## ordered Sn0.5Ge0.5Te in R3m, In substituting for Sn (In_{Sn}), optimal growth conditions for forming the defect
r2SCAN+rVV10 with HSE06 band edges results
formation energy ΔEf with the Fermi level at the center of the bandgap: 0.27 eV

## Cs2TeO4 in Pnma, (010) surface, outermost layer O, subsurface Cs2TeO2, from the bulk band edges
r²SCAN results
surface electron affinity: 2.99 eV